cubic TaIrCu4 intermetallic (F-43m) by r²SCAN+SOC (remark: doubtful: it includes the strain energy of another functional's geometry) => energy of formation -0.2 eV per atom
tetragonal Zn4GaAl4 intermetallic (I4/mmm) by r2SCAN => energy of formation 0.1 eV per atom
orthorhombic magnesium iron oxide Mg8Fe2O11 (C222) by r2SCAN => energy of formation -2.6 eV per atom
rhombohedral SrCa2Zn2Ga2 intermetallic (R-3m) by PET-OMat-S (machine-learned potential) => energy of formation -0.4 eV per atom
monoclinic sodium cerium magnesium sulfide Na2CeMgS4 (P2/m) by r2SCAN => energy of formation -1.7 eV per atom
Sr4CuGa3 (Pmm2) by r2SCAN => energy of formation -0.4 eV per atom
orthorhombic FeSi2 by MS2 => energy of formation -0.2 eV per atom [lab value: formation enthalpy = -18.6 kcal/mol (298 K)]
tetragonal Sc6ZrIn intermetallic (P4/mmm) by r2SCAN => energy of formation -0.1 eV per atom
AlB2-type UB2 by revTPSS => energy of formation -0.6 eV per atom [lab value: formation enthalpy = -39.3 kcal/mol, or -0.568 eV/atom (298 K)]
monoclinic thallium holmium scandium selenide Tl3Ho2ScSe6 (C2/m) by r²SCAN+rVV10 => energy of formation -1.6 eV per atom
hexagonal tungsten molybdenum carbide W3Mo4C5 (P-6m2) by r2SCAN => energy of formation 0.0 eV per atom
rhombohedral La2NCl (R-3m) by r2SCAN => energy of formation -1.9 eV per atom
triclinic Na4FeOsW2O12 (P-1) by r²SCAN+U => energy of formation -2.0 eV per atom
thenardite-type Cd2SiO4 by r2SCAN => energy of formation -2.1 eV per atom
tetragonal TaAu4 intermetallic (I4/mmm) by r2SCAN => energy of formation -0.1 eV per atom
orthorhombic titanium nickel boride Ti2NiB2 (Cmmm) by r2SCAN => energy of formation -0.8 eV per atom
orthorhombic Y2B3C (Imm2) by RPA@r²SCAN => energy of formation -0.6 eV per atom
La2Rh2PdGe3 (Amm2) by r2SCAN => energy of formation -1.0 eV per atom
cubic MoCr4Ru intermetallic (F-43m) by r2SCAN => energy of formation 0.3 eV per atom
C3H9F6N3O2V2 (P2221) by r²SCAN+U+rVV10 => energy of formation -1.3 eV per atom
tetragonal silver gallium selenide AgGaSe2 (P-4m2) by r²SCAN+rVV10 => energy of formation -0.5 eV per atom [lab value: AgGaSe2 (I-42d): formation enthalpy = -239.4 kJ/mol (298 K, EMF)]
tetragonal SrIn4 intermetallic (I4/mmm) by r²SCAN+rVV10 => energy of formation -0.4 eV per atom
orthorhombic Nb6Ag3Hg intermetallic (Amm2) by optB88-vdW (remark: doubtful: it includes the strain energy of another functional's geometry) => energy of formation 0.1 eV per atom
monoclinic tin manganese sulfide SnMnS3 (P2_1/m) by PET-OMat-S (machine-learned potential) => energy of formation -0.4 eV per atom